Computed values

Calculations on Y₂ZnS₄ thiospinel with r²SCAN yield a maximum phonon wavenumber of 352 cm⁻¹, a highest LO phonon frequency at Γ of 345 cm⁻¹, an arithmetic mean of the phonon frequencies of 194 cm⁻¹, a Debye temperature from the mean phonon frequency of 372 K, a largest phonon band gap of 0 cm⁻¹ and a zero-point energy of 36.0 meV per atom.

Calculations on MnPd₈Zn₂ (C2/m) with r²SCAN yield a ΔHf of -0.38 eV/atom.

Calculations on Ti₂Ru₅B₄ (Pbam) with r²SCAN yield an average Ti Bader charge of 1.51 e, an average Ru Bader charge of -0.36 e and an average B Bader charge of -0.30 e.

With r²SCAN, we obtain for C15 CePt₂ a magnetization of 0.20 T and a spin polarization at EF of 31 %.

Calculations on Fe₂Pt₈Ga (C2/m) with r²SCAN yield a mean Bader atomic volume of iron of 9.5 Å³, a mean Bader atomic volume of platinum of 16.6 Å³ and a mean Bader atomic volume of gallium of 10.6 Å³.

Calculations on C₇H₈Br₃N (P2₁/c) with r2SCAN+SOC yield a r²SCAN energy gap with spin-orbit interaction of 2.49 eV.

Calculations on MgV2Pd8 (C2/m) with r²SCAN yield a maximum sphere-projected spin moment of 1.65 Bohr magnetons.

Calculations on TiTa3 (P4/mmm) with r²SCAN yield an atomic volume of 17.8 Å³/atom.